First-principles data

Crystal; Space group; Case; Method; Work function Φ [eV]
β-MoB2; R-3m; (01-15) surface plane; DFT-r2SCAN; 4.42
Hf3CoGe3; C2/m; (113) surface, no spin; DFT-r2SCAN; 4.45
Cu2Rh; P-3m1; (0001) surface plane, terminated by Cu over Rh; DFT-r2SCAN; 5.01
Sn3PdIr2Y3; P-62m; (11-21) surface plane, terminated by Pd over Sn; DFT-r2SCAN; 4.17
Zr2V2C3; C2/m; (100) surface, ending in C over Zr; DFT-r2SCAN; 5.28
Al6Fe; Cmcm; (110) surface plane, terminated by Al over 2 Al; DFT-r2SCAN; 4.27
Ni4PrB; P6/mmm; (10-11) surface plane, no spin; RPBE; 3.37
PdMg4Sr; Pmma; (001) surface plane; DFT-r2SCAN; 2.72
Ba2F5; Ibam; (010) surface, ending in F over Ba; DFT-r2SCAN; 7.89
Ti9N10; Cmmm; (010) surface plane; DFT-r2SCAN; 2.65
CoFe7; C2/m; (001) surface plane, terminated by Fe over Fe, Fe and Co; DFT-r2SCAN; 3.94
In2Au4Sb; R-3m; (10-11) surface plane, 15.6 Å film; WC; 4.51
A15 GaMo3; -; (310) surface plane; DFT-r2SCAN; 4.39
InPd7; Fm-3m; (110) surface plane; DFT (LDA); 5.12
NiScP; Pnma; (100) surface plane, terminated by Sc over Ni; DFT-r2SCAN; 2.56
PtMn3; P63/mmc; (20-21) surface plane; DFT-r2SCAN; 4.37
Ir4Fe; I4/m; (110) surface plane, terminated by Ir over Ir and Ir; DFT-r2SCAN; 4.88
Al2NiY; Cmcm; (170) surface plane, no spin; DFT-r2SCAN; 3.18
Rb2Sb3Te6; C2/m; (131) surface plane; r2SCAN+rVV10; 4.44
MgCuAs; Pnma; (100) surface; DFT-r2SCAN; 2.57
CoLaSb2; P4/nmm; (100) surface plane; DFT-r2SCAN; 3.69
AuBe5-type Cu5Zr; -; (100) surface plane, terminated by Cu over 2 Cu; DFT-r2SCAN; 4.58
Ta3Ti3Si4; Amm2; (011) surface plane, terminated by Ta over Si and Ti; DFT-r2SCAN; 3.55
τ-MnAl; P4/mmm; (110) surface; DFT-r2SCAN; 4.56
CaSi3; I4/mmm; (001) surface plane, terminated by 2 Ca over Ca; DFT-r2SCAN; 2.48
PdCoV6; Pm-3; (201) surface plane; DFT-r2SCAN; 4.09
In4Te; I4/m; (110) surface plane; r2SCAN+rVV10; 3.99
RhLa2N3; Immm; (011) surface plane, terminated by N over Rh; DFT-r2SCAN; 4.91
InIr2Mg; Fm-3m; (110) surface plane, 6.7 Å film; DFT-HSE06; 4.59
Sn3Rh4Sr2Sb; P-4m2; (101) surface plane, terminated by 2 Sr over RhSn; DFT-r2SCAN; 2.30
Fe2TlS2; Cmcm; (150) surface plane, terminated by S over TlFe2; DFT-r2SCAN; 3.99
AlMgCa; P-62m; (10-10) surface plane, 20.3 Å film; WC; 2.36